Computed values

| crystal | space group | functional | hole mass (harmonic mean over directions) [m_e] |
|---|---|---|---|
| monoclinic Cd8SeS3Te4 | No. 5 | LAK | 0.321 |